Simulation summary

CeU2Se6 (C2/m)
functional: HSE06
calculated band gap: 0.00 eV